First-principles data

tetragonal Mn₂NiGe (P4/mmm, tetragonal) by r2SCAN meta-GGA → calculated band gap 0.00 eV
tetragonal MgIr₄Sn₆ (I4̄2m, tetragonal) by r2SCAN meta-GGA → closest Ir–Sn contact distance 2.58 Å, closest Mg–Ir contact distance 3.13 Å
orthorhombic Ti₄GaC₂ (Cmcm, orthorhombic), (023)-oriented surface by r2SCAN meta-GGA → workfunction 3.76 eV
monoclinic BiGaRh₂S₆ (P2₁/m, monoclinic), conduction-band electrons by HSE06 + spin-orbit coupling → Seebeck coefficient α for a doping density of 1e+18/cm³ at 900 K -729 μV/K, Seebeck coefficient α for a doping density of 1e+19/cm³ at 900 K -533 μV/K, Seebeck coefficient α for a doping density of 1e+20/cm³ at 900 K -335 μV/K, Seebeck coefficient α for a doping density of 1e+21/cm³ at 900 K -142 μV/K
MgAu2F8 (P21/c) by r2SCAN meta-GGA → square root of the per-axis mean-square displacement (MSD) of Mg at 0 K 0.054 Å, square root of the per-axis mean-square displacement (MSD) of Au at 0 K 0.035 Å, square root of the per-axis mean-square displacement (MSD) of F at 0 K 0.067 Å
monoclinic CeBiCl₆ (C2/m, monoclinic) by r2SCAN+rVV10 → cell volume per atom 30.6 Å³/atom
Ca12Au6Al (Im-3) by r2SCAN meta-GGA → real part of the dielectric function at 633 nm -6.9, imaginary dielectric function ε2(633 nm) 10
cubic Co₃MnTe₄ (P4̄3m, cubic) by r2SCAN meta-GGA → elastic constant C11 44.2 GPa, elastic constant C12 17.9 GPa, elastic constant C44 21.9 GPa
Au₂SiTe₄, film with its surfaces parallel to the (101) planes, ≈10-Å-thick layer with the outermost Te substituted by S, indices in the ordered crystal's lattice basis by HSE06 hybrid DFT → calculated band gap 0.00 eV
orthorhombic BaSr₂SnS₄ (Imma, orthorhombic) by r2SCAN+rVV10 → mean Bader basin volume V_Bader of Ba 25.9 Å^3, mean Bader basin volume V_Bader of Sr 19.0 Å^3, mean Bader basin volume V_Bader of Sn 25.0 Å^3, mean Bader basin volume V_Bader of S 33.8 Å^3
orthorhombic LaErTe₃ (Cmcm, orthorhombic) by r2SCAN+rVV10 → number of electrons in occupied 5d states per La atom 1.9, number of electrons in occupied 4f states per La atom 0.2, centroid of the occupied La 4f PDOS (E_VBM = 0) -1.74 eV, number of electrons in occupied 5d states per Er atom 1.9, number of electrons in occupied 5s states per Te atom 1.7, centroid of the occupied Te 5s PDOS (E_VBM = 0) -10.83 eV
SrGe3Te4 (Pm) by GW (G₀W₀@r2SCAN) → threshold energy for strong absorption (10 per micrometer) 1.333 eV, R(589 nm) 48.58 %, real refractive index (589 nm) 4.484, optical extinction coefficient at a wavelength of 589 nm 2.192, real refractive index (193 nm) 1.216, optical extinction coefficient at a wavelength of 193 nm 2.052
triclinic Ca₂Bi₁₀O₁₇ (P1, triclinic) by r2SCAN+rVV10 → average Bader charge of Ca 1.61 e, average Bader charge of Bi 1.82 e, average Bader charge of O -1.26 e
monoclinic Sr₄Mg₃Rh₂ (C2/m, monoclinic) by r2SCAN meta-GGA → elastic constant C11 37.6 GPa, elastic constant C12 26.1 GPa, elastic constant C13 14.6 GPa, elastic constant C22 52.7 GPa, elastic constant C23 19.4 GPa, elastic constant C33 39.7 GPa
Sr3NiRu2O9 (P-3m1) by r2SCAN+U → closest Ru–O contact distance 1.90 Å, closest Ni–O contact distance 2.02 Å, closest Sr–O contact distance 2.75 Å
triclinic YAg₂GaS₄ (P1, triclinic), Y-site Nd, Wyckoff position 1a (0.86, 0.08, 0.44) by r2SCAN with HSE06 band edges (remark: 4f levels left out) → trap level Et − Ev (+/0) 0.12 eV, trap depth Ec − Et (+/0) 1.64 eV
hexagonal molybdenum dinitride (P6₃/mmc, hexagonal) by r2SCAN meta-GGA → E above hull 32 meV atom⁻¹, energy of cohesion 5.48 eV/atom, crystallographic density Dx 7.27 g/cm^3
Ta2WCo9 (P-3m1) by DFT (PBEsol) → D(E) averaged from about 0.4 eV below to about 0.4 eV above EF 0.943 states/eV per atom, G_VRH 163.5 GPa, polycrystalline Young's modulus (Hill) 411.9 GPa, elastic stiffness coefficient c11 526.5 GPa, elastic stiffness coefficient c12 178.2 GPa, elastic stiffness coefficient c13 152.1 GPa
Lu5GaS9 (P-1), self-trapped electron by r2SCAN meta-GGA (remark: no self-trapped carrier was found) → energy gain of the trapped state over the delocalized state 0.00 eV
cubic Y₁₂Co₆Te (Im3̄, cubic), (110)-oriented surface by r2SCAN meta-GGA (remark: on (110), next to Co and Y) → r²SCAN barrier height ΔE‡ for dissociating adsorbed CH₄ 0.70 eV, DFT-r2SCAN reaction barrier for CH₄ dissociation starting from the free molecule and clean surface 0.516 eV, E_ads(dissociated CH₄, adjacent fragments, r2SCAN) -1.15 eV, r2SCAN transition-state energy for CH₄ dissociation 0.52 eV
Au2InGaSe2Te2 (C2) by r2SCAN meta-GGA → formation energy from the elements -0.32 eV/atom
Sc0.75Hf0.25Al3 (Pm-3m), random alloy by r2SCAN meta-GGA → cell volume per atom 16.9 Å³/atom
SrSe(100) on YNiBi(110) by r2SCAN+rVV10 → work of separation 0.722 J m-2, shortest distance across the interface 2.95 Å, interface dipole potential step ΔV -0.740 eV
cubic HfNbMo₂ (Fm3̄m, cubic) by r2SCAN meta-GGA → mean Bader basin volume V_Bader of Hf 14.2 Å^3, mean Bader basin volume V_Bader of Nb 15.7 Å^3, mean Bader basin volume V_Bader of Mo 19.7 Å^3
Zr3GeO8 (I-42m), O vacancy, site 8i at 0.21 0.21 0.41 by r2SCAN with HSE06 band edges (remark: further charges may be stable) → trap level Et − Ev (2+/0) 2.91 eV, trap depth Ec − Et (2+/0) 2.82 eV, trap level Et − Ev (0/-) 5.16 eV, trap depth Ec − Et (0/-) 0.56 eV, trap level Et − Ev (-/2-) 5.50 eV, trap depth Ec − Et (-/2-) 0.22 eV
monoclinic Ni₃Rh (C2/m, monoclinic) by r2SCAN meta-GGA → Vzz(Rh) -0.41 ×10²¹ V/m², η of the EFG at Rh 0.91
TlSbSiSe4 (P21/m) by r2SCAN+rVV10 → E above hull 35 meV atom⁻¹, energy of cohesion 3.39 eV/atom, crystallographic density Dx 5.75 g/cm^3, heat of formation with spin-orbit effects included -0.395 eV/atom
monoclinic BiMgVO₅ (P2₁/c, monoclinic) by r2SCAN meta-GGA → elastic constant C11 126 GPa, elastic constant C12 43.8 GPa, elastic constant C13 48.5 GPa, elastic constant C22 160 GPa, elastic constant C23 60.1 GPa, elastic constant C33 128 GPa
trigonal Sc₂Zr₃O₄N₂I₄ (P3̄m1, trigonal) by r2SCAN+rVV10 → crystallographic density Dx 5.71 g/cm^3, decomposition energy ΔEd (compound minus competing phases) 76 meV atom⁻¹, energy of cohesion 6.03 eV/atom
trigonal MnCo₃Ga₂ (P3̄m1, trigonal) by r2SCAN meta-GGA → number of electrons in occupied 4p states per Ga atom 2.5, centre of gravity of the occupied Ga 4p states with respect to the Fermi energy -4.02 eV
triclinic C₆H₁₁Cd₂Cl₅N₂O₃ (P1̄, triclinic) by r2SCAN+rVV10 → closest H–O contact distance 0.98 Å, closest H–C contact distance 1.08 Å, closest C–O contact distance 1.22 Å, closest N–C contact distance 1.33 Å, closest H–Cl contact distance 2.13 Å, closest Cd–O contact distance 2.35 Å
triclinic Sr₂Ca₃V₃O₁₃ (P1̄, triclinic) by r2SCAN+U → formation energy from the elements -2.99 eV/atom